TaScSr2S6 (space group No. 14) | HSE06 with spin–orbit coupling | relaxation-time-normalized electrical conductivity of the undoped crystal along its most conductive axis at 900 K: 0.00045 ×10¹⁸ per Ω m s | relaxation-time-normalized conductivity at 900 K (undoped, second-highest principal value): 0.00035 ×10¹⁸ per Ω m s | smallest eigenvalue of the σ/τ tensor at zero doping and 900 K: 0.00032 ×10¹⁸ per Ω m s
ordered W0.5Mo0.5S2 (space group No. 164) | r2SCAN with spin–orbit coupling (remark: The undoped crystal's own electrons and holes change the coefficient by 10 μV/K or more up to 10¹⁸ per cm³ at 900 K, and the second set's often at heavier doping and lower temperature too. Those values hang on the gap, and on giving electrons and holes the same relaxation time. r2SCAN usually makes a gap too narrow. HSE06 gives these bands a gap of 1.33 eV) | undoped electrical conductivity over relaxation time at 600 K: 0.00067 ×10¹⁸ per Ω m s | undoped electrical conductivity over relaxation time at 900 K: 0.025 ×10¹⁸ per Ω m s
La2Li2Si3 (space group No. 63) | r2SCAN with spin–orbit coupling (remark: The undoped crystal's own electrons and holes change the coefficient by 10 μV/K or more up to 10²⁰ per cm³ at 300 K, up to 10²¹ at 600 K and up to 10²¹ at 900 K, and the second set's often at heavier doping and lower temperature too. Those values, of which some even have their sign reversed, hang on the overlap, and on giving electrons and holes the same relaxation time. r2SCAN can close a real gap. HSE06 gives these bands no gap) | intrinsic electrical conductivity in the a direction divided by the relaxation time at room temperature: 55 ×10¹⁸ per Ω m s | intrinsic electrical conductivity in the a direction divided by the relaxation time at 600 K: 65 ×10¹⁸ per Ω m s | intrinsic electrical conductivity in the a direction divided by the relaxation time at 900 K: 74 ×10¹⁸ per Ω m s | ratio of b-axis electrical conductivity to relaxation time at room temperature without doping: 19 ×10¹⁸ per Ω m s | ratio of b-axis electrical conductivity to relaxation time at 600 K without doping: 26 ×10¹⁸ per Ω m s | ratio of b-axis electrical conductivity to relaxation time at 900 K without doping: 31 ×10¹⁸ per Ω m s
gamma-GeSe (space group No. 186) | r2SCAN with spin–orbit coupling (remark: The undoped crystal's own electrons and holes change the coefficient by 10 μV/K or more up to 10¹⁹ per cm³ at 300 K, up to 10²⁰ at 600 K and up to 10²⁰ at 900 K, and the second set's often at heavier doping and lower temperature too. Those values, of which some even have their sign reversed, hang on the gap, and on giving electrons and holes the same relaxation time. r2SCAN usually makes a gap too narrow. HSE06 gives these bands a gap of 0.21 eV) | undoped electrical conductivity over relaxation time at room temperature: 0.58 ×10¹⁸ per Ω m s | undoped electrical conductivity over relaxation time at 600 K: 3.3 ×10¹⁸ per Ω m s | undoped electrical conductivity over relaxation time at 900 K: 7.4 ×10¹⁸ per Ω m s
Ti2Ru3As2 (space group R3m) | HSE06 with spin–orbit coupling | undoped electrical conductivity over relaxation time at 600 K: 0.0011 ×10¹⁸ per Ω m s | undoped electrical conductivity over relaxation time at 900 K: 0.042 ×10¹⁸ per Ω m s
HgCu2SiS4 (space group No. 31) | HSE06 with spin–orbit coupling | undoped electrical conductivity over relaxation time at 900 K: 0.00024 ×10¹⁸ per Ω m s
InScSe2 (space group No. 160) | r2SCAN with spin–orbit coupling (remark: The undoped crystal's own electrons and holes change the coefficient by 10 μV/K or more up to 10¹⁹ per cm³ at 300 K, up to 10¹⁹ at 600 K and up to 10²⁰ at 900 K, and the second set's often at heavier doping and lower temperature too. Those values, of which some even have their sign reversed, hang on the gap, and on giving electrons and holes the same relaxation time. r2SCAN usually makes a gap too narrow. HSE06 gives these bands a gap of 0.36 eV) | intrinsic electrical conductivity in the a direction divided by the relaxation time at room temperature: 0.36 ×10¹⁸ per Ω m s | intrinsic electrical conductivity in the a direction divided by the relaxation time at 600 K: 1.7 ×10¹⁸ per Ω m s | intrinsic electrical conductivity in the a direction divided by the relaxation time at 900 K: 3.6 ×10¹⁸ per Ω m s | c-axis electrical conductivity per relaxation time σ/τ of the undoped material at room temperature: 0.95 ×10¹⁸ per Ω m s | c-axis electrical conductivity per relaxation time σ/τ of the undoped material at 600 K: 4.2 ×10¹⁸ per Ω m s | c-axis electrical conductivity per relaxation time σ/τ of the undoped material at 900 K: 8.5 ×10¹⁸ per Ω m s
CuBaAs (space group No. 194) | r2SCAN with spin–orbit coupling (remark: The undoped crystal's own electrons and holes change the coefficient by 10 μV/K or more up to 10²⁰ per cm³ at 300 K, up to 10²⁰ at 600 K and up to 10²⁰ at 900 K, and the second set's often at heavier doping and lower temperature too. Those values, of which some even have their sign reversed, hang on the overlap, and on giving electrons and holes the same relaxation time. r2SCAN can close a real gap. HSE06 gives these bands a gap of 0.10 eV) | intrinsic electrical conductivity in the a direction divided by the relaxation time at room temperature: 19 ×10¹⁸ per Ω m s | intrinsic electrical conductivity in the a direction divided by the relaxation time at 600 K: 23 ×10¹⁸ per Ω m s | intrinsic electrical conductivity in the a direction divided by the relaxation time at 900 K: 29 ×10¹⁸ per Ω m s | c-axis electrical conductivity per relaxation time σ/τ of the undoped material at room temperature: 6.8 ×10¹⁸ per Ω m s | c-axis electrical conductivity per relaxation time σ/τ of the undoped material at 600 K: 8.0 ×10¹⁸ per Ω m s | c-axis electrical conductivity per relaxation time σ/τ of the undoped material at 900 K: 9.4 ×10¹⁸ per Ω m s
In5As3Se3 (space group No. 25) | HSE06 with spin–orbit coupling | intrinsic electrical conductivity in the a direction divided by the relaxation time at 600 K: 0.0015 ×10¹⁸ per Ω m s | intrinsic electrical conductivity in the a direction divided by the relaxation time at 900 K: 0.042 ×10¹⁸ per Ω m s | ratio of b-axis electrical conductivity to relaxation time at 600 K without doping: 0.0011 ×10¹⁸ per Ω m s | ratio of b-axis electrical conductivity to relaxation time at 900 K without doping: 0.030 ×10¹⁸ per Ω m s | c-axis electrical conductivity per relaxation time σ/τ of the undoped material at 600 K: 0.0010 ×10¹⁸ per Ω m s | c-axis electrical conductivity per relaxation time σ/τ of the undoped material at 900 K: 0.029 ×10¹⁸ per Ω m s
Sb2Se3 (space group No. 12) | r2SCAN with spin–orbit coupling (remark: The undoped crystal's own electrons and holes change the coefficient by 10 μV/K or more up to 10¹⁸ per cm³ at 600 K and up to 10¹⁹ at 900 K, and the second set's often at heavier doping and lower temperature too. Those values, of which some even have their sign reversed, hang on the gap, and on giving electrons and holes the same relaxation time. r2SCAN usually makes a gap too narrow. HSE06 gives these bands a gap of 0.75 eV) | smallest eigenvalue of the σ/τ tensor at zero doping and 300 K: 2.5e-05 ×10¹⁸ per Ω m s | smallest eigenvalue of the σ/τ tensor at zero doping and 600 K: 0.023 ×10¹⁸ per Ω m s | smallest eigenvalue of the σ/τ tensor at zero doping and 900 K: 0.28 ×10¹⁸ per Ω m s
Ge7Si25 (space group No. 1) | r2SCAN with spin–orbit coupling (remark: The undoped crystal's own electrons and holes change the coefficient by 10 μV/K or more up to 10¹⁹ per cm³ at 900 K, and the second set's often at heavier doping and lower temperature too. Those values hang on the gap, and on giving electrons and holes the same relaxation time. r2SCAN usually makes a gap too narrow. HSE06 gives these bands a gap of 1.04 eV) | relaxation-time-normalized electrical conductivity of the undoped crystal along its most conductive axis at 600 K: 0.012 ×10¹⁸ per Ω m s | relaxation-time-normalized electrical conductivity of the undoped crystal along its most conductive axis at 900 K: 0.22 ×10¹⁸ per Ω m s | relaxation-time-normalized conductivity at 600 K (undoped, second-highest principal value): 0.011 ×10¹⁸ per Ω m s | relaxation-time-normalized conductivity at 900 K (undoped, second-highest principal value): 0.22 ×10¹⁸ per Ω m s | smallest eigenvalue of the σ/τ tensor at zero doping and 600 K: 0.010 ×10¹⁸ per Ω m s | smallest eigenvalue of the σ/τ tensor at zero doping and 900 K: 0.20 ×10¹⁸ per Ω m s
Sc2GeTe4 (space group No. 12) | r2SCAN with spin–orbit coupling (remark: The undoped crystal's own electrons and holes change the coefficient by 10 μV/K or more up to 10¹⁹ per cm³ at 600 K and up to 10²⁰ at 900 K, and the second set's often at heavier doping and lower temperature too. Those values, of which some even have their sign reversed, hang on the gap, and on giving electrons and holes the same relaxation time. r2SCAN usually makes a gap too narrow. HSE06 gives these bands a gap of 0.66 eV) | smallest eigenvalue of the σ/τ tensor at zero doping and 300 K: 0.0019 ×10¹⁸ per Ω m s | smallest eigenvalue of the σ/τ tensor at zero doping and 600 K: 0.21 ×10¹⁸ per Ω m s | smallest eigenvalue of the σ/τ tensor at zero doping and 900 K: 1.2 ×10¹⁸ per Ω m s
GaAlP2 (space group I-42d) | r2SCAN with spin–orbit coupling | undoped electrical conductivity over relaxation time at 900 K: 0.00010 ×10¹⁸ per Ω m s
Cu2Ga2TeSe3 (space group C2) | r2SCAN with spin–orbit coupling (remark: The undoped crystal's own electrons and holes change the coefficient by 10 μV/K or more up to 10¹⁸ per cm³ at 600 K and up to 10¹⁹ at 900 K, and the second set's often at heavier doping and lower temperature too. Those values, of which some even have their sign reversed, hang on the gap, and on giving electrons and holes the same relaxation time. r2SCAN usually makes a gap too narrow. HSE06 gives these bands a gap of 1.22 eV) | undoped electrical conductivity over relaxation time at room temperature: 4.7e-05 ×10¹⁸ per Ω m s | undoped electrical conductivity over relaxation time at 600 K: 0.022 ×10¹⁸ per Ω m s | undoped electrical conductivity over relaxation time at 900 K: 0.22 ×10¹⁸ per Ω m s
ordered BeSn0.5Si0.5As2 (space group No. 82) | HSE06 with spin–orbit coupling | intrinsic electrical conductivity in the a direction divided by the relaxation time at 600 K: 2.5e-05 ×10¹⁸ per Ω m s | intrinsic electrical conductivity in the a direction divided by the relaxation time at 900 K: 0.0027 ×10¹⁸ per Ω m s | c-axis electrical conductivity per relaxation time σ/τ of the undoped material at 600 K: 1.4e-05 ×10¹⁸ per Ω m s | c-axis electrical conductivity per relaxation time σ/τ of the undoped material at 900 K: 0.0015 ×10¹⁸ per Ω m s
monoclinic Cu2GeS3 (space group Cc) | r2SCAN with spin–orbit coupling (remark: The undoped crystal's own electrons and holes change the coefficient by 10 μV/K or more up to 10¹⁹ per cm³ at 600 K and up to 10¹⁹ at 900 K, and the second set's often at heavier doping and lower temperature too. Those values, of which some even have their sign reversed, hang on the gap, and on giving electrons and holes the same relaxation time. r2SCAN usually makes a gap too narrow. HSE06 gives these bands a gap of 1.20 eV) | smallest eigenvalue of the σ/τ tensor at zero doping and 300 K: 0.00035 ×10¹⁸ per Ω m s | smallest eigenvalue of the σ/τ tensor at zero doping and 600 K: 0.063 ×10¹⁸ per Ω m s | smallest eigenvalue of the σ/τ tensor at zero doping and 900 K: 0.41 ×10¹⁸ per Ω m s